DFT results

When rhombohedral ZrTiV<sub>3</sub>Pt in #160 is calculated with r2SCAN+rVV10, the mean density of states in a window of roughly ±0.2 eV centred on E<sub>F</sub> is 0.808 states/eV per atom.
When tetragonal Sc<sub>2</sub>CoAl<sub>4</sub>Ge<sub>2</sub> in #139 is calculated with r2SCAN, the bare Drude plasma energy is 3.08 eV, the smallest principal value of unscreened ħω_p is 1.88 eV, the lowest volume plasmon energy E<sub>p</sub> is 16.43 eV, the solar absorptance α<sub>s</sub> (opaque) is 51 %, the T<sub>lum</sub> (film thickness 10 nm) is 27 % and the bandwidth of hyperbolic dispersion is 0.14 eV.
We ran r2SCAN+rVV10 on Ag2WS4 in I-42m and found that its E<sub>hull</sub> is 106 meV atom⁻¹, its cohesive energy (E<sub>coh</sub>) is 4.21 eV per atom, its D<sub>calc</sub> is 5.23 g cm⁻³ and its ΔE<sub>f</sub> with SOC is -0.334 eV per atom.
When orthorhombic La<sub>2</sub>Pd<sub>2</sub>Sn in #71 is calculated with r2SCAN (remark: metallic, and in good metals electrons carry most of the heat), the κ<sub>el</sub> at 300 K from the Wiedemann–Franz relation is 15 W/(m·K), the bulk modulus divided by modulus of rigidity is 3.05, the compressional wave velocity is 3.76 km s⁻¹, the transverse sound velocity is 1.80 km s⁻¹, the average speed of sound is 2.02 km s⁻¹, the Debye temperature θ<sub>D</sub> is 207 K and the amorphous limit of the lattice thermal conductivity is 0.49 W/(m·K).
We ran r2SCAN on orthorhombic MnPdRhS<sub>4</sub> in #74 and found that its computed energy gap is 0.00 eV.
When monoclinic LaGaTiO<sub>5</sub> in #15 is calculated with r2SCAN, the high-frequency dielectric constant is 4.72, the ionic dielectric constant is 68.6, the refraction index is 2.17, the refractive index anisotropy (Δn) is 0.080, the sub-bandgap reflectance is 0.137 and the electronic polarizability α<sub>e</sub> is 13.5 Å³ per formula unit.
When MnPdSb4 in P2/m (spins up-down-up-down) is calculated with PBEsol, the unit-cell parameter a is 5.830 Å, the b is 3.321 Å, the c is 6.625 Å, the D<sub>calc</sub> is 8.395 g cm⁻³ and the average nearest-neighbor distance ⟨d<sub>NN</sub>⟩ is 2.579 Å.
We ran r2SCAN with HSE06 band edges on an Al vacancy in orthorhombic Ca<sub>2</sub>Al<sub>2</sub>Sn<sub>2</sub>O<sub>9</sub> in #60 (remark: further charges may be stable) and found that its (+3/+2) defect level above the top of the valence band is 0.82 eV, its (+3/+2) defect level below the bottom of the conduction band is 4.02 eV, its (+2/+1) defect level above the top of the valence band is 1.41 eV, its (+2/+1) defect level below the bottom of the conduction band is 3.43 eV, its (+1/0) defect level above the top of the valence band is 1.78 eV and its (+1/0) defect level below the bottom of the conduction band is 3.05 eV.
When tetragonal Sr<sub>4</sub>Zr<sub>3</sub>O<sub>10</sub> in #139 (uniaxial [100] strain of +3%, laterally clamped) is calculated with rigid-ion Morse (force field), the strain energy E<sub>s</sub> is 13.07 meV atom⁻¹ and the uniaxial tensile stress (negative in compression) is 8.737 GPa.
We ran HSE06 on K6CoSe4 in P63mc and found that its high-frequency dielectric constant is 3.59, its refraction index is 1.89, its refractive index anisotropy (Δn) is 0.022, its sub-bandgap reflectance is 0.095 and its electronic polarizability α<sub>e</sub> is 38.2 Å³ per formula unit.
When monoclinic CoPO<sub>4</sub>·H<sub>2</sub>O in #15 is calculated with HSE06, the computed energy gap is 2.81 eV.
We ran r2SCAN+U+rVV10 on orthorhombic CrBr<sub>2</sub>F<sub>2</sub> in #65 and found that its electron effective mass along the c axis is 0.035 m0, its electron effective mass along the b axis is 11 m0 and its electron effective mass along the a axis is 22 m0.